DFT results

When B2NP (space group P-4m2) (uniaxial strain ∥ [001]: +2%, transverse dimensions constant) is calculated with PBEsol, the elastic strain energy is 5.261 meV atom⁻¹ and the uniaxial stress (tension positive) is 9.857 GPa.
We ran r2SCAN on cristobalite-type AlPO4 (space group I-4) (+2.25% uniaxial strain along [100], other dimensions held) and found that its elastic strain energy is 1.250 meV atom⁻¹ and its uniaxial stress (tension positive) is 1.606 GPa.
When indium gallium zinc oxide (InGaZnO4) (space group R3m) (+1.5% [11-20]/[1-100] shear strain) is calculated with PET-OMat-S (machine-learned potential), the elastic strain energy is 0.507 meV atom⁻¹ and the shear stress τ is 0.858 GPa.
We ran PBEsol on LaBN2 (space group R-3m) (biaxially strained by -0.75% in the (10-10) plane) and found that its elastic strain energy is 1.145 meV atom⁻¹ and its average in-plane stress (tensile positive) is -1.450 GPa.
When B4 MgSe (biaxially strained by -1.5% in the (10-10) plane) is calculated with BLYP, the elastic strain energy is 2.633 meV atom⁻¹ and the average in-plane stress (tensile positive) is -1.055 GPa.
We ran rVV10 on ordered YOBr0.5I0.5 (space group P4mm) (+2.25% [110]/[001] shear strain) and found that its elastic strain energy is 0.483 meV atom⁻¹ and its shear stress τ is 0.309 GPa.
When Zr3TiSe4 (space group Fdd2) (-2.4% biaxial strain in the (100) plane, other dimensions held) is calculated with PET-OMAD-S (machine-learned potential), the elastic strain energy is 21.06 meV atom⁻¹ and the average in-plane stress (tensile positive) is -7.979 GPa.
We ran N12 on CSi5 (space group R32) (biaxially strained by -1% in the (0001) plane) and found that its elastic strain energy is 2.838 meV atom⁻¹ and its average in-plane stress (tensile positive) is -2.852 GPa.
When SiO2 (space group C2221) (ε_[001] = +1.5%, uniaxial) is calculated with r2SCAN+D3(BJ), the elastic strain energy is 0.582 meV atom⁻¹ and the uniaxial stress (tension positive) is 0.821 GPa.
When magnesium lead tin sulfide (MgPb3Sn2S6) (space group P3m1) (-1.5% equibiaxial strain in (0001), other strain components zero) is calculated with r2SCAN, the elastic strain energy is 4.943 meV atom⁻¹ and the average in-plane stress (tensile positive) is -2.152 GPa.
We ran PBEsol on ordered Na1.5Li0.5SrO2 (space group Cm) (biaxially strained by +2% in the (100) plane) and found that its elastic strain energy is 4.458 meV atom⁻¹ and its average in-plane stress (tensile positive) is 2.399 GPa.
We ran Hartree-Fock+SOC on LiRhF4 (space group Cmmm) (-1.2% uniaxial strain along [010]) and found that its elastic strain energy is 0.176 meV atom⁻¹ and its uniaxial stress (tension positive) is -0.418 GPa.